DFT results

* Sr2Ca2Sb2O in I4/mmm: r2SCAN+rVV10 shear modulus G 36.1 GPa, Young's modulus (Y) 87.7 GPa, negative ratio of transverse to axial strain 0.21, mass density 4.46 g/cm^3, bulk modulus under hydrostatic loading 50.9 GPa, A_U 0.25
* Ra5Si2N6 in P212121: DFT (r2SCAN) shear modulus G 23 GPa, Young's modulus (Y) 60 GPa
* B2IrRuSr in No. 119: DFT (r2SCAN) shear modulus G 58.1 GPa, Young's modulus (Y) 147 GPa, negative ratio of transverse to axial strain 0.26, mass density 8.01 g/cm^3, bulk modulus under hydrostatic loading 94.3 GPa, A_U 3.5
* FeTi8V2 in No. 12: DFT (r2SCAN) shear modulus G 44.9 GPa, Young's modulus (Y) 118 GPa, negative ratio of transverse to axial strain 0.31, mass density 4.99 g/cm^3, bulk modulus under hydrostatic loading 106 GPa, A_U 0.42